Calculated properties

Calculations on holes in the valence band of LiSbF4 (P2_13) with HSE06 + SOC (remark: The holes are so heavy that they may hop rather than move in bands, which the calculation assumes) yield an absolute Seebeck coefficient S(T = 600 K) at doping level N = 1e+18 cm⁻³ of 828 μV K⁻¹, an absolute Seebeck coefficient S(T = 600 K) at doping level N = 1e+19 cm⁻³ of 629 μV K⁻¹, an absolute Seebeck coefficient S(T = 600 K) at doping level N = 1e+20 cm⁻³ of 430 μV K⁻¹ and an absolute Seebeck coefficient S(T = 600 K) at doping level N = 1e+21 cm⁻³ of 228 μV K⁻¹. With r²SCAN, we obtain for Mn4Co2Po (Cmcm) a maximum on-site magnetic moment of 3.66 μ_B, a magnetisation μ0M of 0.00 T, an abs(P(EF)) of 0.00 % and a min(E_non-FM) − EFM of -92 meV per magnetic atom. Calculations on largely disordered LuZn on amorphous Al2O3 with 4.5 O/nm² between them with r2SCAN with HSE06 band edges (remark: a learned potential made the glass; doubtful) yield a p-type Schottky barrier height of 5.034 eV. With HSE06, we obtain for F on O's site next to Hf on Al's site in theta-Al2O3 (C2/m) a transition level (+2/0) above Ev of 4.84 eV, a transition level (+2/0) below Ec of 1.73 eV, an acceptor level (0/−1) above Ev of 5.34 eV, an acceptor level (0/−1) below Ec of 1.23 eV, a double acceptor level (−1/−2) above Ev of 6.08 eV and a double acceptor level (−1/−2) below Ec of 0.49 eV.